compound & symmetry & method & reflectance (450 nm) [%] & reflectance (550 nm) [%] & reflectance (633 nm) [%] & reflectance (650 nm) [%] \\
\hline
Hf2SeS2 & Immm & DFT (r2SCAN) & 27 & 23 & 45 & 45 \\
Pt3In2As & Cmcm & DFT (r2SCAN) & 50 & 56 & 60 & 61 \\
Y2Pt3AgSn4 & P-4m2 & DFT (r2SCAN) & 44 & 46 & 49 & 48 \\
YScIr & P-62m & DFT (r2SCAN) & 47 & 41 & 50 & 50 \\
Ti2FeIn & P4/mmm & DFT (r2SCAN) & 48 & 51 & 52 & 53 \\
Sc2W4Si5 & Ibam & DFT (r2SCAN) & 48 & 50 & 50 & 49 \\
La4SiTeSe2 & P2/m & r²SCAN+rVV10 & 27 & 25 & 27 & 28 \\
Rh2IrAl8 & Cm & DFT (r2SCAN) & 46 & 47 & 47 & 48 \\
Y4P3S & I4/mmm & DFT (r2SCAN) & 31 & 29 & 27 & 27 \\
Mo2NiP3 & C2/m & DFT (r2SCAN) & 48 & 53 & 52 & 53 \\
Mg2Au4ZnSn & R-3m & DFT (r2SCAN) & 79 & 80 & 77 & 77 \\
RhP & Pnma & DFT (r2SCAN) & 49 & 45 & 42 & 41 \\
AgAuTe & C2/m & r²SCAN+rVV10 & 42 & 40 & 41 & 42 \\
Ta3Ni20B6 & Fm-3m & DFT (r2SCAN) & 50 & 56 & 60 & 60 \\
τ-boride U2Co21B6 & - & DFT (r2SCAN) & 54 & 57 & 61 & 61 \\
Mg2NiIr3Sn4 & P-4m2 & DFT (r2SCAN) & 48 & 58 & 60 & 60 \\
Na2Po5 & C2/m & r²SCAN+rVV10 & 55 & 56 & 57 & 57 \\
BaTaS3 & Pnma & DFT (r2SCAN) & 34 & 22 & 16 & 14 \\
ordered Ti2CSe0.5S0.5 & P-6m2 & DFT (r2SCAN) & 34 & 42 & 48 & 49 \\
Ca2Ni3Si2 & Pmma & DFT (r2SCAN) & 49 & 53 & 57 & 57 \\
Y3Ag4Zn2 & Amm2 & DFT (r2SCAN) & 56 & 60 & 52 & 50 \\
TiTeSe & P3m1 & r²SCAN+rVV10 & 32 & 36 & 36 & 37 \\
Fe4RhPd & F-43m & DFT (r2SCAN) & 60 & 54 & 57 & 57 \\
Cs3Tl2AgBr9 & P-3m1 & r²SCAN+rVV10 & 8 & 22 & 23 & 23 \\